Within r²SCAN+U+rVV10, LiV2F10·2H2O (P1) is found to have a mean atoms-in-molecules (AIM) basin volume for Li of 3.0 Å^3, a mean atoms-in-molecules (AIM) basin volume for V of 6.2 Å^3, a mean atoms-in-molecules (AIM) basin volume for O of 15.1 Å^3, a mean atoms-in-molecules (AIM) basin volume for H of 1.5 Å^3 and a mean atoms-in-molecules (AIM) basin volume for F of 14.5 Å^3.
Within r²SCAN, orthorhombic Ni₄TiSc₂Ge₄ (#71) is found to have a mean atoms-in-molecules (AIM) basin volume for Sc of 10.5 Å^3, a mean atoms-in-molecules (AIM) basin volume for Ti of 11.4 Å^3, a mean atoms-in-molecules (AIM) basin volume for Ni of 13.3 Å^3 and a mean atoms-in-molecules (AIM) basin volume for Ge of 18.6 Å^3.
hexagonal Ga₃Pt₂La₃ (#189) was studied in r²SCAN, where its mean atoms-in-molecules (AIM) basin volume for La equals 21.8 Å^3, its mean atoms-in-molecules (AIM) basin volume for Pt equals 26.6 Å^3 and its mean atoms-in-molecules (AIM) basin volume for Ga equals 24.7 Å^3.
Within r²SCAN+U, cubic Pt₂Mn₂O₇ (#227) is found to have a mean atoms-in-molecules (AIM) basin volume for Mn of 9.1 Å^3, a mean atoms-in-molecules (AIM) basin volume for Pt of 12.4 Å^3 and a mean atoms-in-molecules (AIM) basin volume for O of 10.7 Å^3.
rhombohedral AmLaO₄ (#166) was studied in r²SCAN, where its mean atoms-in-molecules (AIM) basin volume for La equals 17.6 Å^3, its mean atoms-in-molecules (AIM) basin volume for Am equals 14.4 Å^3 and its mean atoms-in-molecules (AIM) basin volume for O equals 12.9 Å^3.
orthorhombic Ti₆ZnN₄ (#63) was studied in r²SCAN, where its mean atoms-in-molecules (AIM) basin volume for Zn equals 20.7 Å^3, its mean atoms-in-molecules (AIM) basin volume for Ti equals 9.4 Å^3 and its mean atoms-in-molecules (AIM) basin volume for N equals 11.6 Å^3.
Within r²SCAN+rVV10, monoclinic PdN₄H₁₂I₈ (#11) is found to have a mean atoms-in-molecules (AIM) basin volume for Pd of 18.8 Å^3, a mean atoms-in-molecules (AIM) basin volume for N of 14.1 Å^3, a mean atoms-in-molecules (AIM) basin volume for H of 3.8 Å^3 and a mean atoms-in-molecules (AIM) basin volume for I of 46.5 Å^3.
Within r²SCAN, orthorhombic ZnZr₆C₄ (#63) is found to have a mean atoms-in-molecules (AIM) basin volume for Zr of 13.8 Å^3, a mean atoms-in-molecules (AIM) basin volume for Zn of 24.1 Å^3 and a mean atoms-in-molecules (AIM) basin volume for C of 15.1 Å^3.
tetragonal NpCoK₂O₆ (#139) was studied in r²SCAN+U, where its mean atoms-in-molecules (AIM) basin volume for K equals 18.1 Å^3, its mean atoms-in-molecules (AIM) basin volume for Co equals 9.2 Å^3, its mean atoms-in-molecules (AIM) basin volume for Np equals 13.9 Å^3 and its mean atoms-in-molecules (AIM) basin volume for O equals 14.5 Å^3.
tetragonal CuIr₄Sc₅ (#123) was studied in r²SCAN, where its mean atoms-in-molecules (AIM) basin volume for Sc equals 9.8 Å^3, its mean atoms-in-molecules (AIM) basin volume for Ir equals 24.1 Å^3 and its mean atoms-in-molecules (AIM) basin volume for Cu equals 21.0 Å^3.
Within r²SCAN, monoclinic Cr₄Ga₆Se₁₅ (#8) is found to have a mean atoms-in-molecules (AIM) basin volume for Ga of 14.4 Å^3, a mean atoms-in-molecules (AIM) basin volume for Cr of 11.2 Å^3 and a mean atoms-in-molecules (AIM) basin volume for Se of 30.6 Å^3.
Within r²SCAN+rVV10, TaRh2Te6 (C2/m) is found to have a mean atoms-in-molecules (AIM) basin volume for Rh of 17.8 Å^3, a mean atoms-in-molecules (AIM) basin volume for Ta of 16.1 Å^3 and a mean atoms-in-molecules (AIM) basin volume for Te of 29.2 Å^3.
orthorhombic ZnPrCsTe₃ (#63) was studied in r²SCAN+rVV10, where its mean atoms-in-molecules (AIM) basin volume for Cs equals 39.6 Å^3, its mean atoms-in-molecules (AIM) basin volume for Pr equals 21.7 Å^3, its mean atoms-in-molecules (AIM) basin volume for Zn equals 17.1 Å^3 and its mean atoms-in-molecules (AIM) basin volume for Te equals 48.9 Å^3.
Within r²SCAN+rVV10, trigonal Nb₃SBr₃Cl₄ (#156) is found to have a mean atoms-in-molecules (AIM) basin volume for Nb of 13.4 Å^3, a mean atoms-in-molecules (AIM) basin volume for S of 24.3 Å^3, a mean atoms-in-molecules (AIM) basin volume for Br of 28.6 Å^3 and a mean atoms-in-molecules (AIM) basin volume for Cl of 26.7 Å^3.
Within r²SCAN+U, orthorhombic UCrO₄ (#60) is found to have a mean atoms-in-molecules (AIM) basin volume for Cr of 7.6 Å^3, a mean atoms-in-molecules (AIM) basin volume for U of 15.4 Å^3 and a mean atoms-in-molecules (AIM) basin volume for O of 12.6 Å^3.
CoPdIrO6 (P-31c) was studied in r²SCAN+U, where its mean atoms-in-molecules (AIM) basin volume for Co equals 9.1 Å^3, its mean atoms-in-molecules (AIM) basin volume for Pd equals 10.7 Å^3, its mean atoms-in-molecules (AIM) basin volume for Ir equals 10.6 Å^3 and its mean atoms-in-molecules (AIM) basin volume for O equals 11.0 Å^3.